Computed values

We ran PET-MAD-S 1.6 (machine-learned potential) on PbO₂ (lead dioxide) (space group C2/m, No. 12) and found that its unit cell volume (Z = 6) is 263.6 Å³ and its volume per atom is 14.64 Å³.

We ran r²SCAN+D3(BJ) on NbW4S9Te (space group R3m) and found that its unit cell volume (hexagonal axes) is 844.0 Å³ and its number of formula units Z is 3.

When Pb3Se2Te (space group C2/c) is calculated with PET-MAD-S 1.6 (machine-learned potential), the unit cell volume is 755.6 Å³ and the number of atoms in the cell is 24.

We ran r²SCAN+rVV10 on O₅RuSi (space group P1, No. 1) and found that its unit cell volume is 692.7 Å³ and its number of atoms in the cell is 56.

When InLu₂NSc (space group P4/mmm, No. 123) is calculated with revTPSS, the unit cell volume is 88.54 Å³ and the number of atoms in the cell is 5.

We ran AM05 on berndtite (tin disulfide) (space group P3̄m1, No. 164) (remark: it relaxed far from the starting structure) and found that its unit cell volume (3 atoms) is 117.1 Å³ and its volume per atom is 39.04 Å³.

We ran r²SCAN+rVV10 on BO₆Sn₂V (space group P2₁/c, No. 14) and found that its unit cell volume is 565.2 Å³ and its number of formula units Z is 4.

We ran r²SCAN on BaCuGe₂Ru (space group I4̄m2, No. 119) and found that its unit cell volume is 213.9 Å³, its number of atoms in the cell is 10 and its volume per atom is 21.39 Å³.

When La2CdCu (space group Amm2) is calculated with r²SCAN+D3(BJ)-ATM+SOC, the unit cell volume (Z = 2) is 217.8 Å³ and the volume per atom is 27.22 Å³.

When antifluorite K2O (space group Fm-3m) is calculated with AM05, the unit cell volume is 262.6 Å³ and the number of formula units Z is 4.

We ran r²SCAN on AgCl₃Na₂ (space group I4/mmm, No. 139) and found that its unit cell volume (Z = 2) is 261.0 Å³.

When Co2GeSi (space group P21) is calculated with SevenNet-l3i5 (machine-learned potential), the unit cell volume (8 atoms) is 93.49 Å³.

We ran HSE on CdSiN2 (space group Pna21) and found that its unit cell volume is 188.8 Å³, its number of formula units Z is 4 and its volume per atom is 11.80 Å³.

When C12H18Cl2N2O2 (space group P-1) is calculated with r²SCAN+rVV10, the unit cell volume (Z = 2) is 680.4 Å³.

When C₂SiSn (space group P6̄m2, No. 187) is calculated with DFT-LDA, the unit cell volume is 67.31 Å³ and the number of formula units Z is 1.

When HgSr (space group Pm3̄m, No. 221) is calculated with PET-OMat-S (machine-learned potential), the unit cell volume (Z = 1) is 64.61 Å³ and the volume per atom is 32.30 Å³.

We ran r²SCAN on GeS₂Se₁₂Si₆ (space group I4̄, No. 82) and found that its unit cell volume is 1856 Å³ and its number of formula units Z is 2.

When NbSi₂Zr (space group Pmc2₁, No. 26) is calculated with GGA-PBEsol, the unit cell volume is 129.2 Å³ and the number of formula units Z is 2.

When BaHg₂Se₇Si₂ (space group Pc, No. 7) is calculated with GGA-PBEsol, the unit cell volume (24 atoms) is 691.3 Å³.

We ran r²SCAN on GaMnV (space group I4mm, No. 107) and found that its unit cell volume is 84.90 Å³ and its number of formula units Z is 2.

We ran r²SCAN+U on CsVTeO6 (space group Ima2) and found that its unit cell volume (Z = 4) is 513.7 Å³ and its volume per atom is 14.27 Å³.

We ran HSE on CuPdSc₂ (space group P4/mmm, No. 123) and found that its unit cell volume (Z = 1) is 70.70 Å³.

We ran PET-OMat-S (machine-learned potential) on AlInP₂ (space group P6̄m2, No. 187) and found that its unit cell volume is 90.65 Å³ and its number of formula units Z is 1.

We ran SevenNet-l3i5 (machine-learned potential) on FePtP (space group P4/nmm) and found that its unit cell volume is 77.17 Å³ and its number of atoms in the cell is 6.